DFT results

Crystal, Symmetry, Functional, Unit cell volume [Å³], Number of formula units Z
ZrS2, P-6m2, DFT-LDA, 189.1, 3